DFT results

tetragonal LaOsGe3 (lanthanum osmium germanide) [I4mm] was studied in PBEsol with spin–orbit coupling, where its root mean square electron velocity on the Fermi surface equals 0.49 ×10⁶ m/s, its electron–phonon coupling-weighted log-average phonon energy ħω_log equals 14 meV, its ħω̄_2 equals 17 meV, its Eliashberg function moment 2∫ω α²F(ω) dω equals 110 meV², its phonon energy at which the cumulative electron-phonon coupling λ(ω) reaches half its total equals 14 meV and its maximum phonon energy equals 35 meV.

Within r2SCAN, cubic La6Mg23As (lanthanum magnesium arsenide) [Fm-3m] is found to have a root mean square electron velocity on the Fermi surface of 0.24 ×10⁶ m/s, an electron–phonon coupling-weighted log-average phonon energy ħω_log of 12 meV, a ħω̄_2 of 17 meV, an Eliashberg function moment 2∫ω α²F(ω) dω of 130 meV², a phonon energy at which the cumulative electron-phonon coupling λ(ω) reaches half its total of 10 meV and a maximum phonon energy of 37 meV.